DFT results

formula  functional  remark  result
Pt₃Sn(111)/rutile-type TiO₂(110) stack  r2SCAN+rVV10  -  interfacial separation 2.06 Å
TaN(100) contact to 1L-Bi₂Se₃  r2SCAN+rVV10  the sheet didn't stay whole  interfacial spacing 2.57 Å; contact work function 3.15 eV; change in vacuum level upon adsorption of the 2D material 1.73 eV